formula	symmetry	functional	result
tetragonal Cd2OTe	I-42d	SevenNet-l3i5 (machine-learned potential)	cell volume (16 atoms) 395.5 Å³
hexagonal Y-Ni-Rh compound YNi3Rh2	P6/mmm	SevenNet-l3i5 (machine-learned potential)	unit-cell volume (Z = 1) 92.19 Å³
orthorhombic Sr2Ag2AsPO8	Amm2	r2SCAN+D4	volume of the conventional unit cell (28 atoms) 405.1 Å³
tetragonal MoGaO4 (molybdenum gallium oxide)	I41md	DFT (r2SCAN)	unit cell volume (Z = 4) 254.5 Å³
triclinic SrCuZn(PO4)2	P-1	r2SCAN+U+rVV10	unit cell volume (Z = 2) 298.7 Å³
monoclinic ZrCl4 (zirconium chloride)	P2/c	PBE+D3(BJ)	unit cell volume 275.5 Å³; number of formula units Z 2
cubic Y-Th compound Y3Th	Pm-3m	PET-MAD-S 1.6 (machine-learned potential)	unit cell volume 129.9 Å³; number of atoms in the cell 4
orthorhombic NaMgVO4 (sodium magnesium vanadium oxide)	Cmcm	PBE+U	volume of the conventional unit cell 347.8 Å³; number of formula units Z 4
monoclinic Cs4Bi2AsCl3	Cm	DFT (r2SCAN)	unit-cell volume (20 atoms) 979.5 Å³
Sc2HfPd	P4/mmm	DFT (LDA)	volume of the unit cell 76.00 Å³; number of atoms in the cell 4
trigonal MgMn5Te6 (magnesium manganese telluride)	P3m1	DFT (r2SCAN)	unit cell volume 391.9 Å³; number of formula units Z 1
tetragonal CaBeO2 (calcium beryllium oxide)	I-42d	DFT (r2SCAN)	unit-cell volume 161.8 Å³; number of formula units Z 4
orthorhombic Al3B2Sb5	Imm2	PET-OMat-S (machine-learned potential)	unit cell volume 500.1 Å³; number of atoms in the cell 20; volume per atom 25.01 Å³
rhombohedral V-Cr-Ru compound V5Cr4Ru	R-3m	DFT (r2SCAN)	unit cell volume (hexagonal axes) 386.1 Å³; number of formula units Z 3; volume per atom 12.87 Å³
rutile NbO2	P42/mnm	DFT-PBE	unit cell volume 71.78 Å³; number of formula units Z 2
monoclinic CoRu3As8 (cobalt ruthenium arsenide)	P2/m	DFT (r2SCAN)	volume of the unit cell (Z = 1) 199.0 Å³
Cs4SnSe4	Pnma	DFT (r2SCAN)	unit-cell volume (36 atoms) 1575 Å³
orthorhombic NbWSi (niobium tungsten silicide)	Fmmm	DFT (r2SCAN)	unit cell volume 366.3 Å³; number of atoms in the cell 24
monoclinic Mn3TeO8	P2	SevenNet-l3i5 (machine-learned potential)	unit cell volume (12 atoms) 131.0 Å³
hexagonal Ga3V3N8 (gallium vanadium nitride)	P-6	DFT (r2SCAN)	volume of the unit cell (14 atoms) 180.5 Å³
RbBa2Nb3O10	Cmcm	DFT (r2SCAN)	conventional cell volume 993.3 Å³; number of atoms in the cell 64
orthorhombic Fe-Co-Ga compound Fe5Co6Ga	Immm	SevenNet-l3i5 (machine-learned potential)	unit cell volume 274.4 Å³; number of formula units Z 2
cubic PbSiO3 (lead(II) metasilicate)	Pm-3m	hybrid DFT (HSE06)	cell volume V 50.67 Å³; number of formula units Z 1; volume per atom 10.13 Å³
Zr4AgIn	P2/m	MACE-MPA-0 (machine-learned potential)	volume of the unit cell 132.3 Å³; number of formula units Z 1
monoclinic Sn2STe	Cm	DFT (r2SCAN)	unit-cell volume 233.5 Å³; number of formula units Z 2
μ-Nb6Co7	-	DFT (r2SCAN)	unit-cell volume (hexagonal axes, 39 atoms) 540.5 Å³
PdInSn2	P-3m1	DFT-PBEsol	unit-cell volume 94.65 Å³; number of formula units Z 1
cubic potassium metatantalate	-	DFT-PBEsol	conventional cell volume (Z = 1) 63.29 Å³; volume per atom 12.66 Å³
CsCl-type lithium auride	-	DFT-PBE	unit cell volume 30.35 Å³; number of atoms in the cell 2; volume per atom 15.18 Å³
rhombohedral AlBAs2	R3m	PET-MAD-S 1.6 (machine-learned potential)	cell volume (hexagonal axes, 12 atoms) 218.8 Å³
orthorhombic Ga3AlN2P2	Cmm2	DFT (LDA)	unit-cell volume 238.1 Å³; number of formula units Z 2
SrGa2Ge2	Pnma	DFT (r2SCAN)	conventional cell volume (20 atoms) 458.6 Å³